- SiGe(110) on an antimony selenide (101) substrate: r²SCAN+rVV10 ideal work of separation (W_sep) 1.03 J m-2, shortest interfacial contact distance 2.34 Å, interfacial dipole -0.08 eV
- yttrium tantalate (001) on an AlGaN₂(100) [wurtzite (11-20)] substrate: r²SCAN+rVV10 ideal work of separation (W_sep) 3.20 J m-2, shortest interfacial contact distance 1.78 Å, interfacial dipole 0.663 eV
- orthorhombic perovskite-type strontium hafnate (001) with a ruthenium(0001) overlayer: r²SCAN+rVV10 (remark: this method failed a lab check: a work of adhesion's change between two substrates) separation work 1.66 J m-2, work of adhesion (capped at twice the metal surface energy) 1.66 J m-2, Young's contact angle 119 °
- P-6m2 MoP(0001) on R-3m HgIn(01-12), fit 4: r²SCAN+rVV10 ideal work of separation (W_sep) 3.19 J m-2, shortest interfacial contact distance 2.89 Å, contact potential difference V_CPD 0.176 eV
- Zr₅Ge₃(101̄0) on an orthorhombic strontium zirconate (001) substrate: r²SCAN+rVV10 (remark: this method failed a lab check: work of separation) ideal work of separation (W_sep) 2.47 J m-2
- TiTc(110) on a SRO(100) substrate: r²SCAN+rVV10 ideal work of separation (W_sep) 3.55 J m-2, shortest interfacial contact distance 1.93 Å, contact potential difference V_CPD -0.42 eV
- diiron boride (001) on an YNi₂(100) substrate: r²SCAN+rVV10 ideal work of separation (W_sep) 4.34 J m-2, shortest interfacial contact distance 1.97 Å, contact potential difference V_CPD 1.43 eV
- Al-terminated 211 MAX-type Ti₂AlC(0001) with a rhodium(111) overlayer: r²SCAN+rVV10 (remark: this method failed its lab check) separation work 4.79 J m-2, work of adhesion (capped at twice the metal surface energy) 4.79 J m-2, Young's contact angle 37 °
- zinc tin phosphide (110) on a copper niobium selenide (110) substrate: r²SCAN+rVV10 ideal work of separation (W_sep) 0.869 J m-2, shortest interfacial contact distance 2.19 Å, interfacial dipole 0.268 eV
- Fm-3m CrN(100) on I41/amd NbBO4(100): r²SCAN+rVV10 ideal work of separation (W_sep) 1.30 J m-2, shortest interfacial contact distance 1.97 Å, interfacial dipole -1.20 eV
- zinc fluoride (101) on a ditellurium pentoxide (001) substrate: r²SCAN+rVV10 ideal work of separation (W_sep) 0.98 J m-2, shortest interfacial contact distance 1.97 Å, interfacial dipole 0.40 eV
- silicon(100) on a hexagonal molybdenum disulfide (0001) substrate: r²SCAN+rVV10 ideal work of separation (W_sep) 0.63 J m-2, shortest interfacial contact distance 2.34 Å, interfacial dipole -0.20 eV
- rhodium monotelluride (101̄0) on a copper(111) substrate, fit 2: r²SCAN+rVV10 ideal work of separation (W_sep) 1.45 J m-2, shortest interfacial contact distance 2.40 Å, contact potential difference V_CPD -0.132 eV
- sodium phosphide (0001) on a lead selenide (111) substrate: r²SCAN+rVV10 ideal work of separation (W_sep) 0.999 J m-2, shortest interfacial contact distance 2.69 Å, interfacial dipole -1.06 eV
- indium monosulfide (010) on a tin selenide (111) (Cmcm) substrate: r²SCAN+rVV10 ideal work of separation (W_sep) 1.01 J m-2, shortest interfacial contact distance 2.55 Å, interfacial dipole 1.35 eV
- Hf₅Si₃(101̄0) on a zirconium disilicide (010) substrate: r²SCAN+rVV10 ideal work of separation (W_sep) 4.79 J m-2, shortest interfacial contact distance 2.70 Å, contact potential difference V_CPD -1.39 eV
- lead telluride (100) on a zirconium silicate (110) substrate: r²SCAN+rVV10 ideal work of separation (W_sep) 0.343 J m-2, shortest interfacial contact distance 2.87 Å, interfacial dipole 0.0725 eV
- sodium sulfide (110) on a Cs₂PtC₂(101̄0) substrate: r²SCAN+rVV10 ideal work of separation (W_sep) 0.228 J m-2, shortest interfacial contact distance 2.54 Å, interfacial dipole 1.08 eV
- copper monotelluride (001) on a ScPt(111) substrate: r²SCAN+rVV10 ideal work of separation (W_sep) 1.43 J m-2, shortest interfacial contact distance 2.91 Å, contact potential difference V_CPD 1.84 eV
- germanium monosulfide (100) on a magnesium telluride (101̄0) substrate: r²SCAN+rVV10 ideal work of separation (W_sep) 0.310 J m-2, shortest interfacial contact distance 2.69 Å, interfacial dipole -0.958 eV
- P42/mnm TiO2(110) on I-42d CuBS2(101): r²SCAN+rVV10 ideal work of separation (W_sep) 0.469 J m-2, shortest interfacial contact distance 1.98 Å, interfacial dipole 0.278 eV
- niobium diantimonide (001) on a barium molybdate (001) substrate, fit 3: r²SCAN+rVV10 (remark: this method failed a lab check: work of separation) ideal work of separation (W_sep) 1.05 J m-2
- Pd₃S(001) on a vanadium nitride (100) substrate: r²SCAN+rVV10 ideal work of separation (W_sep) 1.59 J m-2, shortest interfacial contact distance 2.01 Å
- YGe₃(010) on a CuAu₃(100) substrate: r²SCAN+rVV10 ideal work of separation (W_sep) 2.63 J m-2, shortest interfacial contact distance 2.52 Å, contact potential difference V_CPD 0.0280 eV